First-principles data

1. TbInSnCl$_{6}$ (P312, No. 149): r²SCAN+rVV10 nearest-neighbour bond length d(Tb–Cl) 2.66 Å, nearest-neighbour bond length d(Sn–Cl) 2.83 Å, nearest-neighbour bond length d(In–Cl) 3.14 Å
2. Sn$_{3}$Pb$_{3}$S$_{2}$Se$_{4}$ (C2, No. 5): N12 (remark: without LO-TO splitting) ω$_{max}$(Γ) 190 cm⁻¹
3. LaCuSb (P$\bar{6}$m2, No. 187): DFT-HSE06 minimum optical phonon frequency ω$_{min}$ at the Γ point (imaginary modes negative) 62.39 cm⁻¹
4. Nb$_{3}$S$_{5}$ (P1, No. 1): DFT-r2SCAN C$_{24}$ 13.5 GPa, C$_{25}$ 8.1 GPa, C$_{26}$ -12.9 GPa, C$_{34}$ 7.0 GPa, C$_{35}$ 22.9 GPa, C$_{36}$ -2.2 GPa
5. AgCoPO$_{4}$ (P$\bar{1}$, No. 2), at 300 K: r²SCAN+U lattice thermal conductivity 1.1 W/m-K, phonon thermal conductivity of the isotopically pure crystal 1.1 W/m-K, lattice thermal conductivity at a grain size of 100 nm 1.1 W/m-K, lattice thermal diffusivity 0.45 mm²/s, heat capacity at constant volume (C$_{v}$) 2.53 MJ/(m³ K), specific-heat-weighted anharmonic phonon linewidth in percent of frequency 5.3
6. SrCaNi (P2$_{1}$/m, No. 11): r²SCAN+rVV10 DOS at the Fermi level 0.70 per eV per atom
7. Y$_{2}$Se$_{2}$S (C2/m, No. 12): r²SCAN+rVV10 S-site V$_{zz}$ -0.55 ×10²¹ V/m², EFG asymmetry parameter η at the S site 0.99, magnitude of e²qQ/h at the S site 0.921 MHz, highest S NQR frequency 0.531 MHz
8. Y$_{3}$RuO$_{6}$ (R$\bar{3}$, No. 148): DFT-r2SCAN bandgap pressure coefficient α$_{P}$ -2.3 meV/GPa, calculated ∂E$_{g}$/∂(ln V) 0.38 eV, calculated a$_{V}$ (lowest direct gap) 0.34 eV, d(log moment)/d(log volume) 0.09, bulk modulus −V(∂P/∂V) 168 GPa
9. Ag2MgSiTe4 (I-4): DFT-r2SCAN D$_{calc}$ 5.17 g/cc, E$_{hull}$ (compound itself excluded from the hull) 6 meV/atom, cohesive energy (E$_{coh}$) 2.99 eV/atom
10. LiSc$_{2}$OsO$_{6}$ (P2$_{1}$/c, No. 14): SevenNet-0 (machine-learned potential) (remark: without LO-TO splitting) ω$_{max}$(Γ) 661 cm⁻¹
11. LuBi17In6O36 (P1): r²SCANh net magnetization 0.00 μB/atom
12. AgCoF$_{4}$ (P$\bar{1}$, No. 2): r²SCAN+U shifted to the HSE06 gap calculated offset of the absorption onset above the band gap 0.02 eV, absorption threshold for vertical transitions at α = 10 μm⁻¹ 2.09 eV
13. Na$_{2}$PdS$_{2}$ (Immm, No. 71): r²SCAN+SOC SOC-induced valence-band spin splitting 0.00 meV, spin-splitting parameter α of the valence band 0.00 eV Å, spin splitting of the conduction band 0.00 meV, spin-splitting strength α in the conduction band 0.00 eV Å
14. Ba$_{3}$AgO (C2/m, No. 12): r²SCAN+rVV10 C$_{44}$ 7.4 GPa, C$_{55}$ 9.0 GPa, C$_{66}$ 1.1 GPa, C$_{15}$ 2.4 GPa, C$_{25}$ 1.4 GPa, C$_{35}$ 1.4 GPa
15. Ruddlesden–Popper K$_{3}$Cd$_{2}$F$_{7}$: G0W0+BSE binding energy of the first direct exciton 1.420 eV, optical gap (lowest bright exciton) 6.992 eV, E$_{onset}$ (α = 10 μm⁻¹) 6.876 eV, reflectance (589 nm) 3.519 %, 589 nm refractive index 1.462, 193 nm refractive index 1.735
16. SnTaTe$_{2}$ (P6$_{3}$/mmc, No. 194): r²SCAN+rVV10 (ρλ)_max (worst transport axis) 49.7 ×10⁻¹⁶ Ω m²
17. C18H14Cl2OTi (P-1): r²SCAN+rVV10 3d-projected electron count per Ti site in the occupied bands 2.3, Ti 3d-band center vs. VBM (occupied states) -2.78 eV, 1s-projected electron count per H site in the occupied bands 0.7, H 1s-band center vs. VBM (occupied states) -5.69 eV, 2p-projected electron count per C site in the occupied bands 2.9, C 2p-band center vs. VBM (occupied states) -4.51 eV
18. Ba$_{2}$BiInS$_{5}$ (Cmc2$_{1}$, No. 36), missing barium atom, site 4a at 0 0.13 0.37: DD-RSH-CAM (remark: further charges may be stable) (+4/+2) defect level above the top of the valence band 0.00 eV, (+4/+2) defect level below the bottom of the conduction band 2.60 eV, (+2/-2) defect level above the top of the valence band 1.01 eV, (+2/-2) defect level below the bottom of the conduction band 1.59 eV
19. Mg$_{5}$Pd$_{6}$As (Cmmm, No. 65): DFT-r2SCAN lightness (L*) 80, a* (CIELAB colour) 0.00, yellowness (b*) 9, CIELAB chroma C* 9
20. BaGeF4 (P4/nmm): r²SCAN+rVV10 in-plane (ab) hole effective mass 1.7 m₀
21. Hg$_{7}$Sn (Fm$\bar{3}$m, No. 225): DFT (LDA) cell volume per atom 22.7 A^3/atom
22. Rb$_{3}$LiCe$_{2}$S$_{6}$ (C2/m, No. 12): r²SCAN+rVV10 m$_{h}$* (3° from c*) 8.7 m₀, m$_{h}$* perpendicular to that direction 2.5 m₀
23. cubic dimagnesium germanide, boron substituting for germanium, in the growth that favours it most: r²SCAN with HSE06 band edges formation energy in the 0 charge state with the Fermi level at the valence band maximum 1.59 eV, formation energy in the -1 charge state with the Fermi level at the valence band maximum 1.61 eV
24. RuMoSi4C6 (P3m1): PET-OMat-S (machine-learned potential) cell volume per atom 11.1 A^3/atom
25. CaMgRh (P$\bar{6}$2m, No. 189): DFT-r2SCAN magnitude of e²qQ/h at the Mg site 3.81 MHz, highest Mg NQR frequency 1.14 MHz
26. VMoO$_{5}$ (vanadyl molybdate) (Cm, No. 8): r²SCAN+U formation energy relative to the convex hull 64 meV/atom, D$_{calc}$ 4.44 g/cc
27. AgBi$_{3}$Ge$_{6}$O$_{18}$ (P1, No. 1): DFT-r2SCAN bulk modulus B$_{0}$ 43 GPa
28. Sr6AlMo3O14 (C2): r²SCAN+U bandgap pressure coefficient α$_{P}$ -9.7 meV/GPa, calculated ∂E$_{g}$/∂(ln V) 1.43 eV, d(log moment)/d(log volume) 0.34, bulk modulus −V(∂P/∂V) 147 GPa
29. K$_{2}$LiV$_{5}$O$_{14}$·5H$_{2}$O (P$\bar{1}$, No. 2): DFT-r2SCAN mean Bader atomic volume of potassium 20.4 Å³, mean Bader atomic volume of lithium 3.2 Å³, mean Bader atomic volume of vanadium 6.4 Å³, mean Bader atomic volume of oxygen 15.5 Å³, mean Bader atomic volume of hydrogen 2.0 Å³
30. cubic AlSb(100) deposited on cubic Ge(100): r²SCAN+rVV10 with HSE06 band edges valence band offset (AlSb relative to Ge) -0.676 eV, conduction band offset (AlSb relative to Ge) 0.208 eV
31. Hf$_{2}$PSe$_{2}$ (R$\bar{3}$m, No. 166): DFT-r2SCAN a-axis resistivity at room temperature 36 micro-ohm cm, ρ$_{c}$(300 K) 450 micro-ohm cm
32. In3Sn2GeTe6 (C2/m): r²SCAN+rVV10 Fermi-level DOS including spin-orbit effects 0.39 per eV per atom